r2SCAN+rVV10 run on Sr5Bi2Te2S6 (P-3m1) finished: electron mass (in the ab plane) = 0.18 m_e
PBEsol run on Mo1 Rh1 V6 (#65) finished: lowest optical phonon at the zone centre (negative if imaginary) = 183.4 cm⁻¹, electron-phonon coupling constant λ = 0.364, electrons' mean free path at 300 K = 6.942 nm
r2SCAN+rVV10 run on Br5 Cu1 Hg1 Rb2 (#36) finished: energy above hull = 21 meV/atom, cohesive energy = 2.69 eV/atom, density = 4.90 g/cm³, formation energy with spin-orbit coupling = -1.139 eV/atom
r2SCAN+rVV10 run on Br1 H2 Pr1 (#166) finished: hole mass (in the ab plane) = 0.20 m_e